Computed values

Task: estimate the GLLB-SC result for SiH3Br (Cmc2_1).
Answer: effective mass of electrons 0.78 m_0

Task: estimate the r2SCAN result for Cu3Zn13 (Amm2).
Answer: Cu 3d partial density of states at the Fermi level per eV per Cu atom 0.056 and Zn 3d partial density of states at the Fermi level per eV per Zn atom 0.005

Q: What does optB86b-vdW give for CaHBr (P4/nmm)?
A: The net magnetization is 0.0 μB/atom.

Task: estimate the r2SCAN+rVV10 result for CeUH2I4 (P-6m2).
Answer: cohesive energy (E_coh) 3.83 eV per atom and density 6.42 g/cm3